Computed values

Ti on nitride planes Al·Al·Al·Al·Al·Al·Al·Al·Al·Al·Ga on GaN at −2.2% strain, In in channel plane 2 / LDA (remark: planes in order from the GaN) / sheet concentration Ns: 33.4 10¹²/cm² / average potential barrier height: 1.81 eV / minimum rumpling of a nitride plane: 0.57 angstrom / electron gas depth: 3.43 angstrom / sub-band separation: 1.11 eV
antifluorite sodium telluride, uniaxial strain ε = -1.6% along [110] / PBEsol / Hill shear modulus: 11.54 GPa / isotropic Young's modulus in the Voigt–Reuss–Hill (VRH) scheme: 29.23 GPa / strain-induced change in total energy: 0.875 meV per atom / applied uniaxial stress (σ > 0 for tension): -0.481 GPa / ν (Hill average): 0.267